DFT results

Q: What does HSE06 give for Nb2CoIr5 (space group I4/mmm)?
A: The unit cell volume is 227.3 Å³ and the number of atoms in the cell is 16.

Task: estimate the PBE result for Ge1 Te1 (space group F-43m).
Answer: unit cell volume 313.6 Å³ and number of atoms in the cell 8

Q: What does PBEsol give for Sc2Nb2Fe2SiGe3 (space group Cm)?
A: The unit cell volume (20 atoms) is 310.3 Å³.

Q: What does PET-OMat-S (machine-learned potential) give for CuIn4MnSe8 (space group R3m)?
A: The unit cell volume (hexagonal axes, Z = 3) is 1064 Å³.

Task: estimate the r2SCAN+rVV10 result for intermetallic SrSn2Bi2 (space group R-3m).
Answer: unit cell volume (hexagonal axes) 505.8 Å³ and number of atoms in the cell 15

Q: What does r2SCAN+U give for the nickel manganese aluminum oxide NiMnAl2O6 (space group R3)?
A: The unit cell volume (hexagonal axes) is 269.4 Å³ and the number of atoms in the cell is 30.

Q: What does r2SCAN give for Ga2 Li2 Se1 Te3 (space group C2)?
A: The unit cell volume is 452.1 Å³ and the number of formula units Z is 2.

Q: What does PBEsol give for the barium palladium telluride BaPdTe (space group I4_1md)?
A: The unit cell volume (12 atoms) is 339.8 Å³.